{"formula": "Y3Ni6Ga2", "sg": "No. 229", "case": "(1 0 0) face, top layer Y4Ni4, then 4 Ni and, on the other side, top layer 4 Ni, then Y", "xc": "r2SCAN", "average surface energy [J/m2]": 1.63, "mean direction-averaged surface stress (tensile positive) [N/m]": 1.2}
{"formula": "AlB2-type YSi2 (10-11) on top of Cu2ZnGeS4 (001)", "xc": "r²SCAN+rVV10", "remark": "this method failed a lab check: work of separation", "work of separation per unit area [J/m2]": 0.904}
{"formula": "Co4Rh5Pt", "sg": "No. 38", "case": "double counting: fixed, bands: r2scan, kelvin: 600", "xc": "r²SCAN+DMFT at 600 K with a fixed double counting", "relative DMFT spectral weight of the magnetic ions at the poorer gap edge (taken as 0 for no gap or a gap set by a wide band) [%]": 0.00}
{"formula": "CoP4O11", "sg": "P21/c", "xc": "r²SCAN+U", "mean Bader basin volume V_Bader of Co [Å^3]": 9.3, "mean Bader basin volume V_Bader of P [Å^3]": 3.0, "mean Bader basin volume V_Bader of O [Å^3]": 16.4}
{"formula": "TiCo2B4", "sg": "No. 71", "case": "(0 1 1) face, top layer half a layer of Ti, then Co", "xc": "r2SCAN", "outward relaxation of surface Ti atoms relative to the slab center [Å]": -0.12}
{"formula": "WNi4Ru", "sg": "No. 216", "xc": "r2SCAN", "μ0M [T]": 0.33, "spin polarization ratio at the Fermi level [%]": 15}
{"formula": "SrGeO3", "sg": "No. 221", "case": "valence-band holes", "xc": "HSE06 + SOC", "S at carrier concentration 1e+18 cm⁻³ and T = 300 K [uV/K]": 697, "S at carrier concentration 1e+19 cm⁻³ and T = 300 K [uV/K]": 499, "S at carrier concentration 1e+20 cm⁻³ and T = 300 K [uV/K]": 305, "S at carrier concentration 1e+21 cm⁻³ and T = 300 K [uV/K]": 134}
{"formula": "TiMoMnRu3Ga2", "sg": "No. 67", "xc": "PBEsol", "shear elastic modulus [GPa]": 104, "elastic modulus [GPa]": 272}
{"formula": "Ba3Ta4O12", "sg": "No. 123", "case": "face: (0 0 1)", "xc": "r2SCAN", "γ_(001) for the most stable termination [J/m2]": 0.37, "electron work function ϕ of the (001) facet in its energetically favoured termination [eV]": 1.12}
{"formula": "Ti4CuGe3", "sg": "I4/mcm", "xc": "r2SCAN", "net magnetization [μB per atom]": 0.2}
{"formula": "BeCd3SeTe3", "sg": "No. 8", "xc": "r2SCAN", "lowest optical-branch frequency at the BZ center (negative for an imaginary mode) [cm^-1]": 27.60}
{"formula": "Os2Ge3", "sg": "No. 60", "case": "(2 0 1) face", "xc": "r2SCAN", "surface energy γ [J/m2]": 2.0}
{"formula": "BiPtSbO6", "sg": "No. 163", "xc": "HSE06", "calculated direct band gap [eV]": 2.90}
{"formula": "Mg3HfPd4", "sg": "P4/mmm", "xc": "r2SCAN", "bulk modulus B [GPa]": 102}
{"formula": "Sm2Zn(SO4)2(TeO3)2", "sg": "No. 2", "xc": "HSE06", "remark": "4f levels left out", "calculated band gap Eg [eV]": 5.8}
{"formula": "Ba2Pd4SnGe3", "sg": "P-4m2", "xc": "r2SCAN", "N(EF) [per eV per atom]": 0.54}
{"formula": "Sr2Zn(SeO3)3", "sg": "P-1", "xc": "r2SCAN", "m*h (∥ [01−1]) [m_e]": 3.1, "hole effective mass at 9° from [011] [m_e]": 15, "valence-band hole effective mass at an angle of 5° to the reciprocal axis a* [m_e]": 21}
{"formula": "ErIrGa", "sg": "No. 62", "xc": "r2SCAN", "optical reflectivity R at 450 nm [%]": 50, "optical reflectivity R at 550 nm [%]": 52, "optical reflectivity R at 633 nm [%]": 52, "optical reflectivity R at 650 nm [%]": 53}
{"formula": "Zr2Co2Al", "sg": "Cmmm", "xc": "r2SCAN", "mean net atomic charge of Zr from Bader analysis [e]": 1.35, "mean net atomic charge of Co from Bader analysis [e]": -1.64, "mean net atomic charge of Al from Bader analysis [e]": 0.58}
{"formula": "Sc2GeO5", "sg": "No. 15", "case": "electron carriers", "xc": "HSE06 + SOC", "S at carrier concentration 1e+18 cm⁻³ and T = 600 K [uV/K]": -547, "S at carrier concentration 1e+19 cm⁻³ and T = 600 K [uV/K]": -351, "S at carrier concentration 1e+20 cm⁻³ and T = 600 K [uV/K]": -169}
{"formula": "CaLa2S2F4", "sg": "No. 139", "case": "at T = 600 K", "xc": "r2SCAN", "median phonon mean free path for heat conduction [nm]": 7.8, "κ-weighted median phonon speed [km/s]": 2.9, "median τph (heat carriers) [ps]": 2.8}
{"formula": "MgCu14Si", "sg": "No. 38", "xc": "r2SCAN", "orbital-resolved DOS at EF for Cu 3d (eV⁻¹ per Cu atom)": 0.10, "orbital-resolved DOS at EF for Si 3p (eV⁻¹ per Si atom)": 0.47}
{"formula": "P21/m MoTe2(001) on F-43m BP(110)", "xc": "r²SCAN+rVV10", "closest atomic contact across the interface [Å]": 3.50, "interfacial dipole energy [eV]": -0.47}
{"formula": "Ti15FeC16", "sg": "Im-3m", "case": "double counting: fixed, bands: pbesol, kelvin: 600", "xc": "PBEsol+DMFT at 600 K with a fixed double counting", "relative DMFT spectral weight of the magnetic ions at the poorer gap edge (taken as 0 for no gap or a gap set by a wide band) [%]": 0.00}
{"formula": "Ba2MoN3", "sg": "No. 2", "xc": "r2SCAN", "Ba 5p electron count per atom (filled states)": 5.9, "centroid of the occupied Ba 5p PDOS (E_VBM = 0) [eV]": -13.27, "Mo 4d electron count per atom (filled states)": 4.1, "centroid of the occupied Mo 4d PDOS (E_VBM = 0) [eV]": -3.91, "N 2p electron count per atom (filled states)": 4.3, "centroid of the occupied N 2p PDOS (E_VBM = 0) [eV]": -3.09}
{"formula": "FeTe2O5", "sg": "Pna21", "xc": "r²SCAN+U", "C44 [GPa]": 32.7, "C55 [GPa]": 42.0, "C66 [GPa]": 27.4}
{"formula": "NiPd5Te", "sg": "No. 123", "xc": "r2SCAN", "volume per atom [Å³/atom]": 16}
{"formula": "PbP2O6", "sg": "No. 14", "xc": "HSE06", "calculated band gap Eg [eV]": 5.9}
{"formula": "NbIrCuIn", "sg": "No. 216", "xc": "HSE06", "calculated band gap Eg [eV]": 0.7}
{"formula": "anti-CdI2-type Ti2O", "case": "B_{O}, 1/9 substitution", "xc": "r2SCAN", "electronic DOS in a window of about ±0.4 eV centered on the Fermi energy [states/eV per atom]": 0.460}
{"formula": "K2Zn5P4", "sg": "No. 63", "xc": "r2SCAN", "K 3p electron count per atom (filled states)": 6.0, "centroid of the occupied K 3p PDOS (E_VBM = 0) [eV]": -14.54, "Zn 3d electron count per atom (filled states)": 10, "centroid of the occupied Zn 3d PDOS (E_VBM = 0) [eV]": -7.20, "P 3p electron count per atom (filled states)": 4.7, "centroid of the occupied P 3p PDOS (E_VBM = 0) [eV]": -2.66}
{"formula": "calciolangbeinite (K2Ca2(SO4)3)", "sg": "No. 19", "xc": "r2SCAN", "S–O nearest-neighbor distance [Å]": 1.47, "Ca–O nearest-neighbor distance [Å]": 2.30, "K–O nearest-neighbor distance [Å]": 2.71}